| crystal | space group | theory | absolute total-energy difference between ferromagnetic order and the most favorable alternative spin ordering in the random-phase approximation [meV per magnetic atom] |
|---|---|---|---|
| Mg3Ni3MnO8 | R-3m | derived from the RPA on the spins' coupling (on r2SCAN+U's orbitals) | 13 |